Simulation summary

Within r²SCAN+rVV10 with HSE06 band edges, Si on the Al site in CdAlAsSe (R3m, No. 160) (at the chemical potential limit most favorable to the defect) is found to have a formation energy with Fermi level in mid gap of 0.41 eV.

BaBiO₃ (Pm-3m, No. 221) (under 4 GPa) was studied in DFT-LDA, where its density of states within about 0.2 eV of the Fermi level equals 0.151 states/eV per atom.

LiSrSb2 (Pnma) was studied in r²SCAN+rVV10, where its bulk modulus equals 34 GPa.

Within r2SCAN meta-GGA, SmMn₆Ge₆ (P6/mmm, No. 191) is found to have an electrons per atom (filled shells, Sm 5d) of 2.6, a band centre from the Fermi level (filled shells, Sm 5d) of -3.10 eV, an electrons per atom (filled shells, Mn 3d) of 5.9, a band centre from the Fermi level (filled shells, Mn 3d) of -2.07 eV, an electrons per atom (filled shells, Ge 4s) of 1.4 and a band centre from the Fermi level (filled shells, Ge 4s) of -8.90 eV.

Within r2SCAN meta-GGA, B₂CS (I-42d, No. 122) is found to have a strongest Raman line of 740 cm-1, a strongest Raman line percent of area of 19, a strongest Raman line efficiency of 210 ×10⁻⁹ per cm per sr, a total Raman efficiency of 1100 ×10⁻⁹ per cm per sr and a mean electronic permittivity of 7.43.

Nb₃Cr₈Al (R3m, No. 160) was studied in r2SCAN meta-GGA, where its shear modulus equals 89.4 GPa, its Young's modulus equals 238 GPa, its Poisson ratio equals 0.33, its density equals 7.42 g/cm³, its hydrostatic bulk modulus equals 232 GPa and its universal anisotropy index equals 0.10.

Within LAK, fcc Mo is found to have a density of states within about 0.2 eV of the Fermi level of 1.274 states/eV per atom, a mean Fermi velocity of 4.957 10⁵ m/s and an energy relative to the bcc structure of 508.6 meV/atom.

Conduction electrons in Sn(AsO₄)F (Pnma, No. 62) was studied in HSE06+SOC, where its highest power factor over relaxation time (300 K) equals 2.6 ×10¹⁰ W/(m K² s), its highest power factor over relaxation time (600 K) equals 7.2 ×10¹⁰ W/(m K² s) and its highest power factor over relaxation time (900 K) equals 13 ×10¹⁰ W/(m K² s).

Within r²SCAN+rVV10, Fm-3m Pt(110) on Pm-3m AuZn(110) is found to have a work of separation of 3.78 J/m², a shortest distance across of 2.59 Å and a contact potential of 0.512 eV.

Within HSE06 fit to orders, Al₂VO₅ (Cmcm, No. 63) (transition: either) is found to have a Curie-Weiss temperature by the fit to orders in HSE06 of 12 K.

KPdScCl₆ (P312, No. 149) was studied in r²SCAN+rVV10, where its electron mass (in the ab plane) equals 8.1 m_e.

Within r2SCAN meta-GGA, Ir₂Al₅ (Cccm, No. 66) is found to have a states at the Fermi level of 0.22 per eV per atom.

Within r2SCAN meta-GGA, the (310) surface of MnCo2Ga8 (Cmmm) is found to have a surface energy of 1.1 J/m2.

Within vdW-DF, HfZrW₂Se₂Te₆ (Pm, No. 6) is found to have a theoretical band gap of 0.0 eV.

Within r²SCAN shifted to the HSE06 gap+SOC, Bi₂CuScS₅ (Cmc2₁, No. 36) is found to have a refractive index at long wavelengths of 3.10, an electronic permittivity of 9.59, a refractive index at 589 nm of 3.65, a birefringence at long wavelengths of 0.176, a birefringence at 589 nm of 0.164 and an onset of direct absorption at 1 per μm of 1.56 eV.

Within r2SCAN meta-GGA, Ba₂AgGa₄Sn₃ (P-4m2, No. 115) is found to have a states at Fermi level with spin-orbit coupling of 0.44 per eV per atom.